Calculated properties

C₃ScTa₃ [I4₁32, cubic] was studied in DFT (PBEsol), where its unit cell volume equals 701.7 Å³ and its number of atoms in the cell equals 56.
Ba2Mo2NO5 [P4/mmm] was studied in HSE12s, where its volume of the conventional unit cell equals 127.9 Å³ and its number of atoms in the cell equals 10.
Within SevenNet-l3i5 (machine-learned potential), Cu (copper) [Fm3̄m, cubic] is found to have a cell volume V (4 atoms) of 47.16 Å³ and a volume per atom of 11.79 Å³.
NiFeHTeO6 [P21] was studied in r2SCANh, where its unit-cell volume equals 197.0 Å³, its number of atoms in the cell equals 20 and its volume per atom equals 9.850 Å³.
AgCd₂GaO₄ [Ama2, orthorhombic] was studied in r2SCAN meta-GGA, where its cell volume V (32 atoms) equals 480.8 Å³.
Within GFN1-xTB (tight binding), As₄In₅N [R3m, rhombohedral] is found to have a volume of the conventional unit cell (hexagonal axes) of 759.5 Å³ and a number of formula units Z of 3.
Within r2SCAN meta-GGA, CaIn₆Ir₆ [Immm, orthorhombic] is found to have a unit cell volume of 482.3 Å³ and a number of atoms in the cell of 26.
AsCs₂PSr₂ [P4mm, tetragonal] was studied in HSE06 hybrid DFT, where its volume of the conventional unit cell equals 242.2 Å³ and its number of formula units Z equals 1.
Within DFT (PBEsol), HfGeO₄ (hafnium germanate) [I4̄m2, tetragonal] is found to have a cell volume (Z = 2) of 147.6 Å³.
Within DFT (PBE), Na2IrO3 [C2/m] is found to have a unit-cell volume of 281.3 Å³ and a number of formula units Z of 4.
OSb₂Se₂ [P4/nmm, tetragonal] was studied in HSE06+D3, where its unit cell volume (Z = 2) equals 209.4 Å³ and its volume per atom equals 20.94 Å³.
Within DFT-LDA, K₂NbO₆Ta [P4/mmm, tetragonal] is found to have a volume of the unit cell (10 atoms) of 124.2 Å³ and a volume per atom of 12.42 Å³.
As₂CsV₂ [I4/mmm, tetragonal] was studied in r2SCAN meta-GGA, where its volume of the conventional unit cell (10 atoms) equals 257.0 Å³.
CuGaS₄Zn₂ [I4̄, tetragonal] was studied in r2SCAN meta-GGA, where its unit cell volume (Z = 2) equals 305.3 Å³.
Within r2SCAN+D3(BJ)-ATM, TiY₅Zn₆ [Immm, orthorhombic] is found to have a volume of the conventional unit cell of 500.6 Å³, a number of atoms in the cell of 24 and a volume per atom of 20.86 Å³.
wurtzite gallium(III) phosphide [P6₃mc, hexagonal] was studied in PBE+D3(BJ), where its unit cell volume equals 82.63 Å³ and its number of atoms in the cell equals 4.
CoNiPt₂ [Cmmm, orthorhombic] was studied in PET-OMat-S (machine-learned potential), where its conventional cell volume (Z = 2) equals 107.0 Å³.
Within DFT-LDA, CrLiS₂ [P3̄m1, trigonal] (remark: not the ground state) is found to have a unit cell volume of 58.50 Å³ and a number of atoms in the cell of 4.
Within r2SCAN meta-GGA, Cu₄IrY [F4̄3m, cubic] is found to have a unit-cell volume (24 atoms) of 337.7 Å³ and a volume per atom of 14.07 Å³.
CaMgO₅Sc₂ [Cmcm, orthorhombic] was studied in r2SCAN meta-GGA, where its unit-cell volume (Z = 4) equals 409.3 Å³.
CaGe₄Mn₄Sr [Cmmm, orthorhombic] was studied in r2SCAN+rVV10, where its unit cell volume equals 397.5 Å³ and its number of atoms in the cell equals 20.
Within r2SCAN meta-GGA, Ge₃O₈Sr₂ [P2₁/c, monoclinic] is found to have a unit-cell volume (52 atoms) of 792.5 Å³ and a volume per atom of 15.24 Å³.
HfO₂ (hafnium dioxide) [P4₂/nmc, tetragonal] was studied in HSE06 hybrid DFT, where its volume of the unit cell (6 atoms) equals 66.31 Å³ and its volume per atom equals 11.05 Å³.
FeMnTi₂ [P4/mmm, tetragonal] was studied in RPBE, where its cell volume equals 53.61 Å³ and its number of formula units Z equals 1.